Simulation summary

When CsZr2Br9 [P2/c] is calculated with r²SCAN+rVV10, the magnitude of the Zr quadrupole coupling constant is 6.89 MHz and the Zr NQR frequency ν_NQR (highest line) is 1.98 MHz. When CuIr₂Te₄ [Fd3̄m] is calculated with r2SCAN, the unscreened plasma energy of the conduction electrons is 2.29 eV, the energy of the lowest-lying plasmon is 18.58 eV, the solar absorptance αs (opaque) is 59 %, the luminous transmittance T_lum for a 10 nm thin film is 30 % and the average imaginary part of the interband relative permittivity (800–2500 nm) is 13. We ran HSE06 on BaZrGeO₅ [C2/c] and found that its calculated Eg^dir is 5.35 eV and its calculated band-gap energy (incl. SOC) is 5.34 eV. When FePd₂F₈ [C2/m] is calculated with r²SCAN+U, the shear modulus μ is 22.7 GPa, the elastic modulus is 59.6 GPa, the transverse contraction ratio is 0.31, the volumetric mass density is 4.96 g/cm3, the modulus of hydrostatic compression is 44.0 GPa and the universal anisotropy is 5.0. We ran r²SCAN+rVV10 shifted to the HSE06 gap on UOBr₂ [Cm] and found that its calculated absorption edge offset above Eg is 0.01 eV, its absorption threshold for vertical transitions at α = 10 μm⁻¹ is 2.51 eV, its α at 589 nm (direct transitions only) is 0.00 per μm and its ideal solar cell efficiency η (thickness L = 0.5 μm, direct absorption) is 12.8 %. We ran r²SCAN + spin-orbit coupling on LiBaAs [P6̄m2] (remark: The undoped crystal's own electrons and holes change the coefficient by 10 μV/K or more up to 10¹⁸ per cm³ at 900 K, and the second set's often at heavier doping and lower temperature too. Those values hang on the gap, and on giving electrons and holes the same relaxation time. r2SCAN usually makes a gap too narrow. HSE06 gives these bands a gap of 1.20 eV) and found that its intrinsic carrier concentration at 600 K is 2.1e+15 cm^-3 and its intrinsic carrier concentration at 900 K is 1.7e+17 cm^-3. We ran r2SCAN on La₄Ni₆Al₂₃ [C2/m] and found that its mean atoms-in-molecules (AIM) charge on La is 1.15 e, its mean atoms-in-molecules (AIM) charge on Ni is -3.45 e and its mean atoms-in-molecules (AIM) charge on Al is 0.70 e. We ran r²SCAN+rVV10 shifted to the HSE06 gap on Tl₂SrPuCl₈ [P2/m] and found that its zero-frequency electronic refractive index is 2.18, its electronic dielectric constant is 4.74, its index of refraction at 589 nm is 2.00, its double refraction at long wavelengths is 0.155, its birefringence at 589 nm is 0.071 and its absorption threshold for vertical transitions at α = 1 μm⁻¹ is 1.01 eV. We ran r²SCAN+rVV10 on Ta(100) deposited on Bi₂TeO₆(010) (remark: this method failed a lab check: work of separation) and found that its work of separation per unit area is 5.03 J/m^2. When Ti₆VBi [Amm2] is calculated with r2SCAN (remark: elastically unstable), the volumetric mass density is 6.31 g/cm3. We ran r²SCAN + spin-orbit coupling on n-type carriers in palladium sulfite [P2₁/m] (remark: The undoped crystal's own electrons and holes change the coefficient by 10 μV/K or more up to 10¹⁸ per cm³ at 900 K, and the second set's often at heavier doping and lower temperature too. Those values hang on the gap, and on giving electrons and holes the same relaxation time. r2SCAN usually makes a gap too narrow. HSE06 gives these bands a gap of 2.38 eV) and found that its highest power factor normalised by the relaxation time at room temperature is 13 ×10¹⁰ W/(m K² s), its highest power factor normalised by the relaxation time at 600 K is 26 ×10¹⁰ W/(m K² s) and its highest power factor normalised by the relaxation time at 900 K is 44 ×10¹⁰ W/(m K² s). When Ca₇In₃N₂ [Cmmm] is calculated with r2SCAN, the color coordinate L* is 68, the a* (CIELAB colour) is -5, the CIE b* is 1 and the C* (CIELAB color) is 5. When Al2Ge2O7 [C2/m] is calculated with r2SCAN, the effective electron mass at 2° to the c direction is 0.33 m₀, the effective mass of electrons at an angle of 2° to the normal of the (100) plane is 0.39 m₀ and the electron mass parallel to the b-axis is 0.40 m₀. When CeHICl [P3̄m1] is calculated with r²SCAN+rVV10, the magnitude of ms(Ce) with SOC is 0.92 μB and the total spin magnetic moment with spin-orbit coupling is 0.99 μB per formula unit. When SiGe(110) with a TmMg(100) overlayer is calculated with r²SCAN+rVV10 with HSE06 band edges (remark: this method failed a lab check: a barrier's change between two metals on one substrate; 4f levels left out), the barrier height ΦBn is 0.52 eV and the barrier height ΦBp is 0.48 eV. When ZnSnAsP [Cc] is calculated with r2SCAN, the 44 component of the elastic stiffness tensor in Voigt notation is 51.8 GPa, the 55 component of the elastic stiffness tensor in Voigt notation is 51.8 GPa, the 66 component of the elastic stiffness tensor in Voigt notation is 26.1 GPa, the 15 component of the elastic stiffness tensor in Voigt notation is 0.0 GPa, the 25 component of the elastic stiffness tensor in Voigt notation is 0.2 GPa and the 35 component of the elastic stiffness tensor in Voigt notation is 0.2 GPa. We ran PET-OMat-S+D3(BJ) (machine-learned potential) on SnZnSe2 [R3m] (at 2 GPa) and found that its wavenumber of the lowest-lying optical phonon at the Brillouin zone centre (negative if imaginary) is 37.78 cm⁻¹. When Sr3InP3 [Cmce] is calculated with r²SCAN+rVV10, the 44 component of the elastic stiffness tensor in Voigt notation is 27.7 GPa, the 55 component of the elastic stiffness tensor in Voigt notation is 25.5 GPa and the 66 component of the elastic stiffness tensor in Voigt notation is 22.8 GPa. We ran r²SCAN + spin-orbit coupling on n-type carriers in SrAs [P6̄2m] (remark: The undoped crystal's own electrons and holes change the coefficient by 10 μV/K or more up to 10¹⁹ per cm³ at 600 K and up to 10¹⁹ at 900 K, and the second set's often at heavier doping and lower temperature too. Those values hang on the gap, and on giving electrons and holes the same relaxation time. r2SCAN usually makes a gap too narrow. HSE06 gives these bands a gap of 0.55 eV) and found that its S (900 K, doping 1e+18 cm⁻³) is -181 μV K⁻¹, its S (900 K, doping 1e+19 cm⁻³) is -234 μV K⁻¹, its S (900 K, doping 1e+20 cm⁻³) is -209 μV K⁻¹ and its S (900 K, doping 1e+21 cm⁻³) is -95 μV K⁻¹. When SrLaMn2O6 [Imm2] is calculated with HSE06, the size of the largest magnetic moment inside any manganese atomic sphere is 3.12 μB. We ran r2SCAN on the 193Ir Mössbauer spectrum of Sc3Ir3Ge2Si [P-62m] and found that its Ir isomer shift relative to Ir metal is 0.01 mm/s. We ran r2SCAN on NaAg₂EuF₈ [I422] and found that its electron density-of-states effective mass is 17 m₀, its effective density of states for electrons at room temperature is 1.7e+21 cm^-3, its spacing of the two lowest conduction bands in the spin channel of the CBM is 3.94 eV, its energy separation to the opposite-spin conduction band minimum is 0.27 eV, its hole effective mass is 11 m₀ and its hole density-of-states effective mass is 11 m₀. We ran r2SCAN on Cu₃(PO₄)F₃ [R3] and found that its average on-site force constant of Cu is 229 N/m, its average on-site force constant of P is 926 N/m, its average on-site force constant of O is 328 N/m and its average on-site force constant of F is 134 N/m. We ran HSE06 + spin-orbit coupling on free holes in MgHg₃Te₄ [I4̄2m] and found that its S (600 K, doping 1e+18 cm⁻³) is 534 μV K⁻¹, its S (600 K, doping 1e+19 cm⁻³) is 353 μV K⁻¹, its S (600 K, doping 1e+20 cm⁻³) is 170 μV K⁻¹ and its S (600 K, doping 1e+21 cm⁻³) is 60 μV K⁻¹. We ran MACE-MPA-0 (machine-learned potential) on digadolinium carbide [R3̄m] (-1% uniaxial strain along [0001]) and found that its E(ε) − E(0) is 0.414 meV per atom and its stress along the uniaxial loading direction (positive for tension) is -0.562 GPa. We ran r²SCAN on a learned potential's paths on Zn vacancy migration in 6H-Ba₃ZnSb₂O₉ (ion charge: 2, path: the easiest that leads in all three directions) and found that its 3D migration barrier is 5.38 eV. We ran r2SCAN on TlGe₂PTe₄ [R3m] and found that its magnetic moment is 0.0 μB per atom. We ran r2SCAN on SrCa₅S₆ [C2/m] and found that its bulk-to-shear modulus ratio is 1.44, its longitudinal sound velocity is 6.41 km s⁻¹, its transverse acoustic velocity is 3.85 km s⁻¹, its Debye velocity is 4.26 km s⁻¹, its ΘD is 440 K and its amorphous limit of the lattice thermal conductivity is 0.95 W/mK. When Bi₂BeTaVO₉ (010) [Cm] is calculated with HSE06, as a correction to r²SCAN+rVV10, the surface ionisation potential at the HSE06 level is 9.96 eV and the electron affinity χ of the lowest-energy surface calculated with HSE06 is 7.52 eV. When CdSe(0001) contacted by Nb₃In is calculated with r²SCAN with HSE06 band edges (remark: this method failed its lab check), the barrier height ΦBn is -0.43 eV and the barrier height ΦBp is 1.85 eV. We ran r²SCAN and r²SCAN+rVV10 on La6MgGe2Se14 [P3] and found that its highest longitudinal-optic (LO) polar mode frequency is 310 cm⁻¹. When Cd_Au in BaAuSn₃ [I4mm] (1 in 5) is calculated with r²SCAN+SOC (remark: doubtful: it includes the strain energy of another functional's geometry), the energy of substitution is 0.9 eV.